Computed values

Within r2SCAN+rVV10, Hf₀.₅₉Si₀.₂₃Y₀.₁₈O₁.₂₉₆N₀.₄₀₉ glass (remark: a learned potential made the glass) is found to have a harmonic phonon specific heat at 500 K of 0.381 J/g·K and a harmonic phonon specific heat at 600 K of 0.396 J/g·K.